[DD-RSH-CAM] Rb2Pt3S4 in Fmmm, #69, point defect Ba(Rb) (remark: further charges may be stable): (+/0) defect level above the top of the valence band = 2.60 eV, (+/0) defect level below the bottom of the conduction band = 0.43 eV
[HSE06 hybrid DFT] Sr3Sc2O6 in I4/mmm, #139, point defect N(O), site 4e at 0 0 0.3: (2+/+) defect level above the top of the valence band = 1.24 eV, (2+/+) defect level below the bottom of the conduction band = 2.80 eV, (+/0) defect level above the top of the valence band = 1.29 eV, (+/0) defect level below the bottom of the conduction band = 2.76 eV, (0/-) defect level above the top of the valence band = 1.65 eV, (0/-) defect level below the bottom of the conduction band = 2.40 eV
[HSE06 hybrid DFT] HfSiO4 in I41/amd, Si on Hf's site next to Ti on Hf's site (remark: Si_Hf–Ti_Hf(-4) may not be converged): (3-/4-) defect level above the top of the valence band = 6.61 eV, (3-/4-) defect level below the bottom of the conduction band = 0.63 eV
[HSE06 hybrid DFT] amorphous Si2N2O, Al on Si's site, mean over sites (remark: this method failed its lab check in oxides; a learned potential made the glass; the carrier often lies away from the defect): (0/-) defect level above the top of the valence band = 0.91 eV, (0/-) defect level below the bottom of the conduction band = 3.77 eV
[r2SCAN+rVV10 with HSE06 band edges] tungstenite (WS2) in P63/mmc, #194, point defect H(S): (+/0) defect level above the top of the valence band = 0.34 eV, (+/0) defect level below the bottom of the conduction band = 1.24 eV, (0/-) defect level above the top of the valence band = 1.01 eV, (0/-) defect level below the bottom of the conduction band = 0.56 eV
[HSE06 hybrid DFT] Rb2AgNbS4 in Fddd, #70, point defect N(S) (remark: further charges may be stable): (0/-) defect level above the top of the valence band = 0.89 eV, (0/-) defect level below the bottom of the conduction band = 2.24 eV
[PBE0] hexagonal La2O3 in P-3m1, vacancy of La next to a vacancy of O (remark: v_La–v_O(-5) may not be converged): (3-/5-) defect level above the top of the valence band = 5.68 eV
[HSE06 hybrid DFT] V2O5 in Pnma, #62, point defect H(i): (+/0) defect level above the top of the valence band = 2.71 eV, (+/0) defect level below the bottom of the conduction band = 0.85 eV
[HSE06 hybrid DFT] AgCu2TaSe4 in P-42m, #111, point defect Se(i): (+/0) defect level above the top of the valence band = 0.15 eV, (+/0) defect level below the bottom of the conduction band = 2.16 eV
[HSE06 hybrid DFT] La5O2NS4 in C2/m, S vacancy, site 4i at 0.34 0 0.76 (remark: further charges may be stable): (2+/+) defect level above the top of the valence band = 1.45 eV, (2+/+) defect level below the bottom of the conduction band = 0.82 eV
[r2SCAN+rVV10 with HSE06 band edges] CuGa3As2Te2 in P-4m2, Si on Ga's site, site 1d at 0 0 0.5: (+/0) defect level above the top of the valence band = 0.92 eV, (+/0) defect level below the bottom of the conduction band = 0.01 eV
[PBE0] α-quartz SiO2 in P3221, #154, (F(i)–S(O)) defect complex: (+/0) defect level above the top of the valence band = 2.69 eV, (0/-) defect level above the top of the valence band = 4.10 eV
[HSE06 hybrid DFT] Cu2In2Se3S in C2, Mg on In's site: (0/-) defect level above the top of the valence band = 0.04 eV, (0/-) defect level below the bottom of the conduction band = 0.84 eV
[HSE06 hybrid DFT] CsK2Sb in Fm-3m, Ba on Cs's site (remark: further charges may be stable): (+/0) defect level above the top of the valence band = 1.76 eV, (+/0) defect level below the bottom of the conduction band = 0.01 eV
[r2SCAN with HSE06 band edges] Ca2Ti3O8 in C2/m, #12, point defect N(O), site 4i at 0.1 0 0.41 (remark: further charges may be stable): (3+/-) defect level above the top of the valence band = 1.62 eV, (3+/-) defect level below the bottom of the conduction band = 2.79 eV
[HSE06 hybrid DFT] ordered CuGa0.5Al0.5Te2 in I-4, #82, point defect Si(Ga): (+/0) defect level above the top of the valence band = 1.17 eV, (+/0) defect level below the bottom of the conduction band = 0.42 eV, (0/-) defect level above the top of the valence band = 1.18 eV, (0/-) defect level below the bottom of the conduction band = 0.40 eV
[HSE06 hybrid DFT] La3Cu3Sb4 in I-43d, #220, point defect Zr(La): (+/0) defect level above the top of the valence band = 0.54 eV, (+/0) defect level below the bottom of the conduction band = 0.00 eV
[HSE06 hybrid DFT] chalcopyrite CuAlS2 in I-42d, interstitial Al (remark: further charges may be stable): (+/0) defect level above the top of the valence band = 2.49 eV, (+/0) defect level below the bottom of the conduction band = 0.67 eV, (0/-) defect level above the top of the valence band = 2.87 eV, (0/-) defect level below the bottom of the conduction band = 0.29 eV
[HSE06 hybrid DFT] PdGeO4 in C2/m, Al on Ge's site: (+/0) defect level above the top of the valence band = 0.18 eV, (+/0) defect level below the bottom of the conduction band = 2.93 eV, (0/-) defect level above the top of the valence band = 1.03 eV, (0/-) defect level below the bottom of the conduction band = 2.08 eV
[r2SCAN meta-GGA] monoclinic ZrO2 in P21/c, #14, (Sr(Zr)–Ge(Zr)) defect complex: (2-/4-) defect level above the top of the valence band = 3.56 eV
[HSE06 hybrid DFT] bixbyite In2O3 in Ia-3, #206, (Zn(In)–Zn(In)) defect complex (remark: the host may rearrange around Zn_In–Zn_In(+2); the host may rearrange around Zn_In–Zn_In(+1)): (2+/+) defect level above the top of the valence band = 0.17 eV, (2+/+) defect level below the bottom of the conduction band = 2.43 eV
[DD-RSH-CAM] MgAl2O4 spinel in Fd-3m, Li on Mg's site (remark: further charges may be stable): (0/-) defect level above the top of the valence band = 2.65 eV, (0/-) defect level below the bottom of the conduction band = 6.65 eV
[HSE06 hybrid DFT] α-Al2O3 in R-3c, Cr on Al's site (remark: further charges may be stable): (2+/+) defect level above the top of the valence band = 0.24 eV, (2+/+) defect level below the bottom of the conduction band = 7.85 eV, (+/0) defect level above the top of the valence band = 1.50 eV, (+/0) defect level below the bottom of the conduction band = 6.60 eV, (0/-) defect level above the top of the valence band = 5.98 eV, (0/-) defect level below the bottom of the conduction band = 2.12 eV
[HSE06 hybrid DFT] C21H14BrClN2 in P-1, Cl vacancy: (0/-) defect level above the top of the valence band = 3.42 eV, (0/-) defect level below the bottom of the conduction band = 0.60 eV
[r2SCAN with HSE06 band edges] Ag4P2S7 in C2/c, #15, point defect Sr(Ag), site 8f at 0.04 0.22 0.05: (+/-) defect level above the top of the valence band = 1.66 eV, (+/-) defect level below the bottom of the conduction band = 1.24 eV
[HSE06 hybrid DFT] LaSb3Te6 in P21/m, #11, point defect Sb(i): (3+/+) defect level above the top of the valence band = 0.38 eV, (3+/+) defect level below the bottom of the conduction band = 0.46 eV
[r2SCAN with HSE06 band edges] CaCuSb in P63/mmc, Sn on Sb's site: (0/-) defect level above the top of the valence band = 0.01 eV, (0/-) defect level below the bottom of the conduction band = 0.29 eV
[DD-RSH-CAM] huntite-type NdGa3(BO3)4, point defect V(O), site 18f at 0.03 0.22 0.19 (remark: 4f levels left out): (2+/0) defect level above the top of the valence band = 5.38 eV, (2+/0) defect level below the bottom of the conduction band = 3.15 eV, (0/2-) defect level above the top of the valence band = 6.74 eV, (0/2-) defect level below the bottom of the conduction band = 1.80 eV
[r2SCAN with HSE06 band edges] Ca6HfO8 in Fm-3m, #225, point defect Hf(Ca): (2+/+) defect level above the top of the valence band = 5.03 eV, (2+/+) defect level below the bottom of the conduction band = 0.82 eV, (+/0) defect level above the top of the valence band = 5.38 eV, (+/0) defect level below the bottom of the conduction band = 0.47 eV, (0/-) defect level above the top of the valence band = 5.64 eV
[HSE06 hybrid DFT] BaNbSbO6 in P-31c, #163, point defect V(Sb): (0/-) defect level above the top of the valence band = 2.21 eV, (0/-) defect level below the bottom of the conduction band = 2.00 eV, (-/2-) defect level above the top of the valence band = 2.82 eV, (-/2-) defect level below the bottom of the conduction band = 1.39 eV, (2-/3-) defect level above the top of the valence band = 3.29 eV, (2-/3-) defect level below the bottom of the conduction band = 0.91 eV
[r2SCAN with HSE06 band edges] ordered MgSe0.5S0.5 in R-3m, #166, point defect N(S) (remark: further charges may be stable): (0/-) defect level above the top of the valence band = 0.18 eV, (0/-) defect level below the bottom of the conduction band = 2.71 eV
[r2SCAN with HSE06 band edges] Ba5SrO6 in C2/m, #12, point defect La(Ba), site 4g at 0 0.34 0 (remark: further charges may be stable): (+/0) defect level above the top of the valence band = 3.48 eV, (+/0) defect level below the bottom of the conduction band = 0.00 eV